Simulation summary

| crystal | space group | method | result |
|---|---|---|---|
| tetragonal LaRhPtGa2 | #129 | r2SCAN | lanthanum 5d density of states at the Fermi energy per eV per lanthanum atom 0.86; lanthanum 4f density of states at the Fermi energy per eV per lanthanum atom 0.11; rhodium 4d density of states at the Fermi energy per eV per rhodium atom 0.58; platinum 5d density of states at the Fermi energy per eV per platinum atom 0.61; gallium 4s density of states at the Fermi energy per eV per gallium atom 0.061; gallium 4p density of states at the Fermi energy per eV per gallium atom 0.61 |
| monoclinic Ni5Pt7 | #12 | r2SCAN | nickel 3d density of states at the Fermi energy per eV per nickel atom 1.11; platinum 5d density of states at the Fermi energy per eV per platinum atom 0.65 |
| La2Ni6AlSi | C2/m | r2SCAN | lanthanum 5d density of states at the Fermi energy per eV per lanthanum atom 0.66; lanthanum 4f density of states at the Fermi energy per eV per lanthanum atom 0.059; nickel 3d density of states at the Fermi energy per eV per nickel atom 0.51; aluminum 3p density of states at the Fermi energy per eV per aluminum atom 0.45; silicon 3p density of states at the Fermi energy per eV per silicon atom 0.54 |
| LaRh2GeP | P4/nmm | r2SCAN | lanthanum 5d density of states at the Fermi energy per eV per lanthanum atom 0.58; lanthanum 4f density of states at the Fermi energy per eV per lanthanum atom 0.075; rhodium 4d density of states at the Fermi energy per eV per rhodium atom 0.65; germanium 4s density of states at the Fermi energy per eV per germanium atom 0.049; germanium 4p density of states at the Fermi energy per eV per germanium atom 0.28; phosphorus 3p density of states at the Fermi energy per eV per phosphorus atom 0.40 |
| cubic MgTiRuIr | #216 | r2SCAN | titanium 3d density of states at the Fermi energy per eV per titanium atom 0.75; ruthenium 4d density of states at the Fermi energy per eV per ruthenium atom 0.70; iridium 5d density of states at the Fermi energy per eV per iridium atom 0.40 |
| monoclinic CaEu2IrO6 | #14 | r2SCAN | calcium 3d density of states at the Fermi energy per eV per calcium atom 0.059; europium 5d density of states at the Fermi energy per eV per europium atom 0.067; europium 4f density of states at the Fermi energy per eV per europium atom 2.13; iridium 5d density of states at the Fermi energy per eV per iridium atom 1.36; oxygen 2p density of states at the Fermi energy per eV per oxygen atom 0.17 |
| tetragonal Sc4Mg | #87 | r2SCAN | scandium 3d density of states at the Fermi energy per eV per scandium atom 0.87 |
| monoclinic Ag8Al2Sn | #12 | r2SCAN | silver 4d density of states at the Fermi energy per eV per silver atom 0.049; aluminum 3p density of states at the Fermi energy per eV per aluminum atom 0.44; tin 5s density of states at the Fermi energy per eV per tin atom 0.072; tin 5p density of states at the Fermi energy per eV per tin atom 0.56 |